Simulation summary

Q: What does r2SCAN+rVV10 shifted to the HSE06 gap give for monoclinic Rb2KLaBr6 (P21/c, No. 14)?
A: The long-wavelength refractive index is 1.67, the optical permittivity ε_opt is 2.79, the real part of the complex refractive index at 589 nm is 1.70, the birefringence in the long-wavelength limit is 0.007, the birefringence Δn at 589 nm is 0.007 and the Abbe coefficient is 37.

Q: What does r2SCAN shifted to the HSE06 gap + SOC give for La2Hf2O5Te2 (I4/mmm)?
A: The long-wavelength refractive index is 2.48, the optical permittivity ε_opt is 6.16, the real part of the complex refractive index at 589 nm is 2.72, the birefringence in the long-wavelength limit is 0.059, the birefringence Δn at 589 nm is 0.136 and the direct absorption edge (α = 1 μm⁻¹) is 1.93 eV.